DFT results

Calculations on a Zn dopant on a Cu site (ZnCu) (site 1 of 3) in Cu5In (Cmmm, #65) (1 in 30) with HSE06 hybrid DFT yield a substitution energy of -0.02 eV.
Calculations on a Ta dopant on a Ti site (TaTi) in TiAuAl (F-43m, #216) (1 in 8) with optB88-vdW (remark: doubtful: it includes the strain energy of another functional's geometry) yield a substitution energy of 1.59 eV.
Calculations on a K dopant on a Cs site (KCs) in Cs2ThCl6 (Fm-3m, #225) (1 in 8) with HSE06 hybrid DFT (remark: doubtful: it includes the strain energy of another functional's geometry) yield a substitution energy of 0.47 eV.
Calculations on a Li dopant on a Mg site (LiMg) (next to 1 Bi, 1 In and 10 Mg) in Mg14InBi (P-6m2, #187) (1 in 42) with r2SCAN meta-GGA yield a substitution energy of -0.37 eV.
With HSE06 hybrid DFT, we obtain for a Fe dopant on a W site (FeW) in β-WP2 (1 in 12) a substitution energy of 1.51 eV.
Calculations on Cu substituting for Cr in WMo3CrC5 (Amm2) (1 in 5) with vdW-DF-C09 (remark: doubtful: it includes the strain energy of another functional's geometry) yield a substitution energy of 3.72 eV.
Calculations on a Ni dopant on a Nb site (NiNb) in Nb3S4 (P6_3/m, #176) (1 in 12) with r2SCAN meta-GGA yield a substitution energy of 2.12 eV.
Calculations on a Ta dopant on an Y site (TaY) in YNiGe (Pnma, #62) (1 in 8) with r2SCAN meta-GGA yield a substitution energy of 1.86 eV.
Calculations on P substituting for Sn in Sr2SnO4 (P42/ncm) (1 in 4) with GGA-PBEsol (remark: doubtful: two programs disagree under PBEsol) yield a substitution energy of 0.73 eV.
Calculations on a Sc dopant on a Hf site (ScHf) in HfTiP (P31m, #157) (1 in 9) with r2SCAN+rVV10 (remark: doubtful: it includes the strain energy of another functional's geometry) yield a substitution energy of -0.25 eV.
With HSE06 hybrid DFT, we obtain for a Ta dopant on a Ti site (TaTi) (site 1 of 2) in Ti3Rh (Cmcm, #63) (1 in 24) (remark: doubtful: it includes the strain energy of another functional's geometry) a substitution energy of 0.31 eV.
With rev-vdW-DF2, we obtain for a Sn dopant on a Si site (SnSi) in cubic Mg2Si (1 in 16) (remark: doubtful: it includes the strain energy of another functional's geometry) a substitution energy of 0.09 eV.
Calculations on a Hg dopant on a Ga site (HgGa) in Ca3GaO (Pm-3m, #221) (1 in 7) with GGA-PBEsol yield a substitution energy of -0.24 eV.
Calculations on a Te dopant on a P site (TeP) in Ba5SbP2 (Fmmm, #69) (1 in 8) with r2SCAN+SOC (remark: doubtful: it includes the strain energy of another functional's geometry) yield a substitution energy of -0.44 eV.
Calculations on Se substituting for Ga in InGaZnO4 (R3m) (1 in 4) with TM (remark: doubtful: it includes the strain energy of another functional's geometry) yield a substitution energy of 5.44 eV.
Calculations on a Ca dopant on a Sr site (CaSr) in SrPt4Ga2Al (R-3m, #166) (1 in 4) with r2SCAN meta-GGA yield a substitution energy of 0.03 eV.